{"compound": "CsTaTe3", "space_group": "Cmc21", "method": "r²SCAN", "ρ_calc [g/cm³]": 6.20, "atomization energy per atom [eV atom⁻¹]": 3.85, "density of states at the Fermi level [per eV per atom]": 0.263}
{"compound": "BaPtF6", "space_group": "R-3", "method": "r²SCAN", "ρ_calc [g/cm³]": 6.52, "energy relative to competing phases [meV per atom]": -207, "atomization energy per atom [eV atom⁻¹]": 4.30}
{"compound": "Ti₂C", "space_group": "R3̄m, no. 166", "method": "r2SCAN+rVV10", "ρ_calc [g/cm³]": 4.56, "energy relative to competing phases [meV per atom]": 23, "atomization energy per atom [eV atom⁻¹]": 6.59, "density of states at the Fermi level [per eV per atom]": 0.66}
{"compound": "K₂CrCl₆", "space_group": "Fm3̄m, no. 225", "method": "r2SCAN+U", "ρ_calc [g/cm³]": 2.48, "energy relative to competing phases [meV per atom]": 54}